Simulation summary

formula & space group & theory & remark & result & measured \\
\hline
ordered Mg0.5Zn0.5S0.75Se0.25 & R3m & DFT-HSE06 & - & crystallographic density Dx 3.334 g cm⁻³; average nearest-neighbor distance ⟨dNN⟩ 2.407 Å; a 3.967 Å; length of lattice vector c 38.88 Å; avg. NN distance at the Mg site (4 neighbors) 2.439 Å & - \\
Be3CoSe4 & P-43m & DFT-r2SCAN & - & crystallographic density Dx 4.55 g cm⁻³; decomposition energy (negative if stable) 33 meV/atom; cohesion energy 4.03 eV atom⁻¹ & - \\
BaSrYNbO6 & F-43m & DFT-r2SCAN & - & crystallographic density Dx 5.63 g cm⁻³ & - \\
manganese cobalt silicide (Mn2Co3Si) & P-3m1 & DFT-r2SCAN & - & crystallographic density Dx 7.87 g cm⁻³; decomposition energy (negative if stable) 24 meV/atom; cohesion energy 4.58 eV atom⁻¹; total DOS at the Fermi energy 0.24 per eV per atom & - \\
α-AlF3 & R-3c & DFT-r2SCAN & - & crystallographic density Dx 3.25 g cm⁻³; decomposition energy (negative if stable) -3833 meV/atom; cohesion energy 5.43 eV atom⁻¹ & density = 3.1 g/cm³ (trigonal), cohesive energy = 5.53 eV per atom (298 K) \\
silver platinum iridium sulfide (Ag15Pt2Ir15S32) & P2/m & DFT-r2SCAN & - & crystallographic density Dx 7.86 g cm⁻³; decomposition energy (negative if stable) 17 meV/atom; cohesion energy 4.38 eV atom⁻¹ & - \\
Ba5HgTa24O66 & P321 & DFT-r2SCAN & - & crystallographic density Dx 8.13 g cm⁻³; decomposition energy (negative if stable) 10 meV/atom; cohesion energy 7.17 eV atom⁻¹ & - \\
ordered In0.5Al0.25Ga0.25Te0.5Se0.5 & P1 & DFT-HSE06 & - & crystallographic density Dx 5.048 g cm⁻³; average nearest-neighbor distance ⟨dNN⟩ 2.625 Å; a 6.522 Å; unit-cell parameter b 6.736 Å; length of lattice vector c 7.124 Å; mean Se–neighbor distance (2 nearest neighbors) 2.420 Å & - \\
Co45Fe29B26 amorphous alloy & - & DFT-r2SCAN & a learned potential made the glass & mass density ρm 7.80 g cm⁻³ & - \\
strontium magnesium antimonide (Sr3Mg2Sb4) & C2/m & DFT-r2SCAN & - & crystallographic density Dx 4.571 g cm⁻³; average nearest-neighbor distance ⟨dNN⟩ 3.036 Å; a 17.36 Å; unit-cell parameter b 4.725 Å; length of lattice vector c 7.649 Å; angle between the a and c axes of the conventional cell 112.4 degrees & - \\
scandium iron germanide (Sc3Fe4Ge4) & Immm & DFT-r2SCAN & - & crystallographic density Dx 6.16 g cm⁻³; decomposition energy (negative if stable) 27 meV/atom; cohesion energy 4.70 eV atom⁻¹; total DOS at the Fermi energy 0.67 per eV per atom & - \\
ordered MgS0.25Te0.75 & Amm2 & DFT-HSE06 & - & crystallographic density Dx 3.468 g cm⁻³; average nearest-neighbor distance ⟨dNN⟩ 2.632 Å; a 4.423 Å; unit-cell parameter b 8.873 Å; length of lattice vector c 12.49 Å; avg. NN distance at the Mg site (4 neighbors) 2.716 Å & - \\